Computed values

| compound | space group | method | remark | result |
|---|---|---|---|---|
| CaTi2O2(PO4)2 | Fdd2 | DFT (r2SCAN) | signs depend on the cell's orientation | piezoelectric strain coefficient d15 -8.6 pC/N; piezoelectric strain coefficient d24 -0.1 pC/N; piezoelectric strain coefficient d31 -5.4 pC/N; piezoelectric strain coefficient d32 2.6 pC/N; piezoelectric strain coefficient d33 -1.7 pC/N |
| MgGaAlTe3Se | P1 | r2SCAN+rVV10 and r2SCAN | signs depend on the cell's orientation | piezoelectric strain coefficient d11 -0.2 pC/N; piezoelectric strain coefficient d12 -0.2 pC/N; piezoelectric strain coefficient d13 0.6 pC/N; piezoelectric strain coefficient d14 3.1 pC/N; piezoelectric strain coefficient d15 0.1 pC/N; piezoelectric strain coefficient d16 -0.3 pC/N |